Crystal & Space group & System & Theory & Remark & Result & experimental value \\
\hline
RbMgSb & P4/nmm, no. 129 & (100) facet, 21.8 Å film & TM & doubtful: it includes the strain energy of another functional's geometry & surface energy 0.50 J/m2 & - \\
C$_{21}$H$_{18}$Si & P$\bar{1}$, no. 2 & - & r²SCAN+rVV10 & - & mean electron mass 3.50 m_e & - \\
CuSeO$_4$ & P2$_1$/m, no. 11 & at 300 K & DFT-r2SCAN & - & lattice thermal conductivity (a) 5.0 W/(m K); lattice thermal conductivity (b) 2.9 W/(m K); lattice thermal conductivity (c) 2.5 W/(m K) & - \\
HfIr$_2$ & C2/m, no. 12 & - & DFT-r2SCAN & - & absorption of a small sphere in water (400 to 700 nm) 9.2 μm²/μm³; absorption of a small sphere in water (700 to 1350 nm) 4.8 μm²/μm³ & - \\
BeZn4Se2Te3 & Cm & - & r²SCAN+rVV10 & - & volume 24.6 Å³/atom & - \\
ScCuAu$_2$ & Pmmn, no. 59 & - & DFT-r2SCAN & metallic, and in good metals electrons carry most of the heat & bulk over shear modulus 3.49; longitudinal sound speed 3.79 km/s; transverse sound speed 1.72 km/s; mean sound speed 1.94 km/s; Debye temperature 227 K; minimum lattice thermal conductivity 0.62 W/(m K) & - \\
Chevrel-phase Mo$_3$Se$_4$ & - & - & DFT-r2SCAN & - & mean phonon frequency 168 cm-1; Debye temperature of the mean phonon frequency 323 K; widest phonon gap 9 cm-1; zero point energy 31.3 meV/atom; isochoric specific heat at 298 K 0.272 J/(g K) & Debye temperature = 177 K (Chevrel phase, ceramic, calorimetric, nominal Mo6.3Se8 sample, heat pulse calorimetry) \\
TiRh$_2$Al & Fm$\bar{3}$m, no. 225 & - & DFT-HSE06 & - & density of states within about 0.2 eV of the Fermi level 0.469 states/eV per atom; mean Fermi velocity 4.592 10⁵ m/s & - \\